Calculated properties

- silicon dioxide (P3121): PET-OMAD-S (machine-learned potential) cell volume 116.0 Å³, number of atoms in the cell 9
- MgCdCo4O6 (P3m1): CHGNet 0.3.0 (machine-learned potential) cell volume 155.9 Å³, number of atoms in the cell 12
- Ag6MgS4 (P42/nmc): r²SCAN+rVV10 cell volume 453.4 Å³, number of formula units Z 2, volume per atom 20.61 Å³
- Ba4SiGeO8 (Pmn21): rigid-ion Morse (force field) cell volume (28 atoms) 476.6 Å³